TlBiPd2O6 [Cccm, No. 66]
functional: r2SCAN+rVV10
net moment per formula unit: 0.00 μB

PdAsS [P213, No. 198]
functional: DFT (r2SCAN)
total magnetic moment per formula unit: 0.00 μB

CuSc3O5 [P3m1, No. 156]
functional: DFT (r2SCAN)
net magnetic moment: 0.00 μB/formula unit

Mn6InGaC2 [Fm-3m, No. 225]
functional: AM05
remark: another spin order may be lower
total magnetic moment: 15.54 μB/formula unit

LiGaGe [P63mc, No. 186]
functional: DFT (r2SCAN)
magnetic moment: 0.00 μB/formula unit

TiTcSb [I4/mmm, No. 139]
functional: DFT (r2SCAN)
total spin moment: 0.00 μB per formula unit

Sr3Sn4Bi [I4/mcm, No. 140]
functional: r2SCAN+rVV10
net magnetic moment: 0.00 μB per formula unit

potassium hexaiodotellurate [P21/c, No. 14]
functional: r2SCAN+rVV10
total spin moment per formula unit: 0.00 μB